DFT results

HfZr2FeRh2Al3 (Amm2) by r2SCAN → bulk modulus B 145 GPa
Hf9N10H2 (P-1) by r2SCAN → bulk modulus B 238 GPa
AgGa3As2Te2 (P-4m2) by PBEsol → bulk modulus B 57 GPa
Sr2LaBiO6 (C2/m) by r2SCAN → bulk modulus B 117 GPa